DFT results

When TeO3 (space group R-3c) is calculated with DFT-HSE06, the volume of the conventional unit cell (hexagonal axes) is 277.0 Å³, the number of atoms in the cell is 24 and the volume per atom is 11.54 Å³.
When AuCuSn₂ (space group Pmma, #51) is calculated with DFT-PBE, the volume of the conventional unit cell is 173.5 Å³ and the number of atoms in the cell is 8.
We ran DFT-PBEsol on Nb₃ZrN₄ (space group C2/m, #12) and found that its cell volume V (Z = 2) is 173.4 Å³.
We ran DFT-r2SCAN on wurtzite BAs (space group P63mc) and found that its unit cell volume (4 atoms) is 54.69 Å³.
We ran DFT-r2SCAN on HoRuSi (space group Pnma, #62) and found that its cell volume V is 210.5 Å³ and its number of atoms in the cell is 12.
When WMoGe2Si2 (space group Amm2) is calculated with PET-OMat-S (machine-learned potential), the cell volume is 173.8 Å³ and the number of formula units Z is 2.
When MgNi₄P₃ (space group P4/mmm, #123) is calculated with DFT-r2SCAN, the unit cell volume (Z = 1) is 100.5 Å³ and the volume per atom is 12.56 Å³.
When rock-salt AgCl (space group Fm-3m) is calculated with MACE-MPA-0+D3(BJ) (machine-learned potential), the cell volume (8 atoms) is 168.7 Å³.
When TiCr₃C₂N₂ (space group C2/m, #12) is calculated with DFT-PBEsol, the cell volume V is 135.0 Å³ and the number of atoms in the cell is 16.
When BaSrMgS2Br2 (space group Cmcm) is calculated with DFT-r2SCAN, the volume of the unit cell (28 atoms) is 791.4 Å³ and the volume per atom is 28.26 Å³.
We ran DFT-r2SCAN on LuCuO₂ (space group R3̄m, #166) and found that its cell volume (hexagonal axes) is 175.0 Å³ and its number of formula units Z is 3.
We ran DFT-r2SCAN on SnHg₂Zn₂S₅ (space group C222₁, #20) and found that its volume of the unit cell (40 atoms) is 980.6 Å³.